GeO2 (P41212) by PET-MAD-S 1.6 (machine-learned potential) -> unit cell volume 176.4 Å³, number of atoms in the cell 12
Tl2Ba2Mg11Sb2F34 (P-1) by r²SCAN -> conventional cell volume (51 atoms) 679.3 Å³
CuSe (P42/mmc) by PBE -> unit cell volume (4 atoms) 86.36 Å³, volume per atom 21.59 Å³
HfOS (F-43m) by CHGNet 0.3.0 (machine-learned potential) -> unit-cell volume (Z = 4) 189.9 Å³
Co₂SnGe (P-6m2) by r²SCAN -> cell volume V 60.24 Å³, number of atoms in the cell 4
Cd₂Zn₃Se₅ (I-4m2) by Stillinger-Weber (force field) -> unit cell volume 492.8 Å³, number of formula units Z 2
Gd2CoC4 (Ibam) by PBE+U -> unit cell volume 377.2 Å³, number of atoms in the cell 28
Nb₅Co₄Ge (Imma) by r²SCAN -> unit-cell volume 582.8 Å³, number of formula units Z 4, volume per atom 14.57 Å³
Cr₂O₃ (R-3) by r2SCAN+U -> volume of the conventional unit cell (hexagonal axes, Z = 6) 308.7 Å³
LiZr₆BCl₁₂ (R-3) by r2SCAN+rVV10 -> unit-cell volume (hexagonal axes) 1321 Å³, number of formula units Z 3
BiScAl₂O₆ (I-42m) by MACE-MPA-0 (machine-learned potential) -> unit cell volume 207.5 Å³, number of formula units Z 2, volume per atom 10.38 Å³
Eu₂IrZn₂Al₉ (Cmcm) by PBE+U -> volume of the conventional unit cell 1038 Å³, number of formula units Z 4, volume per atom 18.54 Å³
PbMgC₂O₆ (R-3) by PET-OMat-S (machine-learned potential) -> cell volume V (hexagonal axes, Z = 3) 362.9 Å³, volume per atom 12.10 Å³
Ni₂Ga₂Si (C2/m) by r²SCAN -> unit-cell volume (Z = 2) 130.1 Å³
Co4Cu5AgAl4 (P-1) by MACE-MPA-0 (machine-learned potential) -> cell volume V (14 atoms) 174.4 Å³, volume per atom 12.46 Å³
AuAlSiSe4 (I-4) by SCAN -> unit cell volume 333.3 Å³, number of formula units Z 2, volume per atom 23.81 Å³
MgTe (R3m) by r²SCAN -> unit cell volume (hexagonal axes, Z = 9) 608.4 Å³
V₂RuCoSi₂ (Pmn2₁) by CHGNet 0.3.0 (machine-learned potential) -> volume of the unit cell 154.3 Å³, number of formula units Z 2, volume per atom 12.86 Å³
In₄GaAlN₆ (P3m1) by PET-OMat-S (machine-learned potential) -> volume of the unit cell (12 atoms) 173.0 Å³
HgSnS₂ (P6₃mc) by r2SCAN+rVV10 -> unit cell volume (8 atoms) 208.2 Å³
Sm₅Ir₃ (P4/ncc) by r²SCAN -> unit cell volume 793.6 Å³, number of formula units Z 4, volume per atom 24.80 Å³
Y₂Fe₁₇B₃ (R-3m) by PBE -> conventional cell volume (hexagonal axes, Z = 3) 819.7 Å³, volume per atom 12.42 Å³
ZnMo₂O₅ (P2₁/c) by r²SCAN -> cell volume V (64 atoms) 713.6 Å³
MgLu₂S₃ (P-3m1) by TM -> unit-cell volume (6 atoms) 112.3 Å³, volume per atom 18.71 Å³
Ca₂HgSb₂ (Cmc2₁) by HSE06 -> cell volume V (Z = 4) 594.6 Å³
NaMgP (P63mc) by PET-MAD-S 1.6 (machine-learned potential) -> unit-cell volume (6 atoms) 149.7 Å³
B₂NP (I-42d) by r²SCAN -> conventional cell volume (Z = 4) 137.6 Å³
Ga₃AlBSb₅ (R3m) by PET-OMat-S (machine-learned potential) -> volume of the conventional unit cell (hexagonal axes, 30 atoms) 830.4 Å³
ScAl4N5 (Immm) by HSE06 -> unit cell volume 177.9 Å³, number of formula units Z 2, volume per atom 8.895 Å³
HfAl₂ (Cmmm) by PBEsol -> conventional cell volume 207.2 Å³, number of formula units Z 4
Ca₃CuGa₃Ge₂ (P-62m) by r²SCAN -> unit cell volume 181.3 Å³, number of atoms in the cell 9
La₄CuPdSn₈ (Cm) by r²SCAN -> cell volume 760.4 Å³, number of atoms in the cell 28